optB88-vdW predicts that 1T-NbSe2 in P-3m1 has a unit cell volume of 67.62 Å³, a number of formula units Z of 1 and a volume per atom of 22.54 Å³.
r2SCAN+U predicts that rhombohedral V4Zr5MgF30 in R-3 has a cell volume (hexagonal axes) of 1962 Å³ and a number of formula units Z of 3.
WC gives KBiCl6 in R-3m a unit cell volume (hexagonal axes) of 784.5 Å³, a number of atoms in the cell of 24 and a volume per atom of 32.69 Å³.
PBE predicts that tetragonal GaAlSb2 in P-4m2 has a cell volume of 119.9 Å³ and a number of formula units Z of 1.
PBEsol predicts that tetragonal Hf2N2O in I4/mmm has a conventional cell volume of 170.1 Å³, a number of atoms in the cell of 10 and a volume per atom of 17.01 Å³.
PBE gives Eu3(PO4)2 in R-3m a unit-cell volume (hexagonal axes, 39 atoms) of 514.0 Å³.
r2SCAN predicts that monoclinic Al3CuNi in P2_1/m has a cell volume V of 140.0 Å³ and a number of atoms in the cell of 10.
PBEsol gives tetragonal InGa2C2 in I4/mmm a unit cell volume of 132.5 Å³ and a number of atoms in the cell of 10.
r2SCAN gives hexagonal Sn3In3Y10 in P-62m a unit-cell volume of 465.9 Å³, a number of atoms in the cell of 16 and a volume per atom of 29.12 Å³.
MACE-MPA-0 (machine-learned potential) predicts that tetragonal FeLaSi in P4/nmm has a volume of the conventional unit cell (Z = 2) of 117.2 Å³.
r2SCAN predicts that LiGe2N3 in Cmc21 has a cell volume of 266.9 Å³, a number of atoms in the cell of 24 and a volume per atom of 11.12 Å³.
r2SCAN gives tetragonal TaW7 in P-4m2 a unit cell volume (Z = 1) of 130.9 Å³ and a volume per atom of 16.36 Å³.
PET-OMAD-S (machine-learned potential) gives tetragonal W3Mo3Nb4Ta2 in I4/mmm a conventional cell volume of 394.3 Å³, a number of formula units Z of 2 and a volume per atom of 16.43 Å³.
rev-vdW-DF2 gives NaNb2O4Br3 in Cmm2 a unit cell volume (Z = 2) of 433.4 Å³ and a volume per atom of 21.67 Å³.
r2SCAN gives trigonal Bi2Ag2Th in P-3m1 a unit-cell volume of 143.7 Å³, a number of formula units Z of 1 and a volume per atom of 28.74 Å³.
rVV10 gives monoclinic Sn2K2S5 in C2/c a unit cell volume of 968.4 Å³ and a number of atoms in the cell of 36.